Computed values

formula & space group & method & result \\
\hline
NaCuNiF$_{6}$ & P2$_{1}$, No. 4 & r²SCAN+U & unit cell volume (18 atoms) 210.6 Å³; volume per atom 11.70 Å³ \\
CoPt7 & Fm-3m & DFT-PBEsol & cell volume V (Z = 4) 467.2 Å³; volume per atom 14.60 Å³ \\
Rb$_{3}$SbSe$_{4}$ & I$\bar{4}$3m, No. 217 & vdW-DF2 & unit-cell volume 619.0 Å³; number of formula units Z 2; volume per atom 38.69 Å³ \\
Ca$_{6}$Pt$_{5}$ & C2/m, No. 12 & DFT-r2SCAN & unit-cell volume (Z = 4) 1087 Å³ \\
TiCu$_{3}$ & P4/mmm, No. 123 & DFT-r2SCAN & cell volume 50.80 Å³; number of formula units Z 1 \\
MnPd$_{4}$Cu$_{2}$Ni$_{2}$ & Imm2, No. 44 & DFT-PBEsol & cell volume (Z = 2) 230.1 Å³; volume per atom 12.78 Å³ \\
ScMn$_{6}$Sn$_{6}$ & P6/mmm, No. 191 & PET-OMat-S (machine-learned potential) & unit-cell volume (Z = 1) 227.7 Å³; volume per atom 17.51 Å³ \\
Cu$_{2}$HfTe$_{3}$ & C2/m, No. 12 & r²SCAN+rVV10 & volume of the conventional unit cell (24 atoms) 587.5 Å³; volume per atom 24.48 Å³ \\
ζ-Cu$_{10}$Sn$_{3}$ & P6$_{3}$/m, No. 176 & DFT-PBEsol & unit-cell volume 355.2 Å³; number of formula units Z 2 \\
Ti$_{2}$CSn MAX phase & - & DFT-PBE & volume of the unit cell (Z = 2) 120.5 Å³ \\
Li$_{8}$InO$_{6}$ & R$\bar{3}$, No. 148 & DFT-r2SCAN & unit cell volume (hexagonal axes) 402.3 Å³; number of formula units Z 3 \\
Ca$_{5}$Au$_{3}$ & I4/mcm, No. 140 & DFT-r2SCAN & unit cell volume (Z = 4) 888.0 Å³; volume per atom 27.75 Å³ \\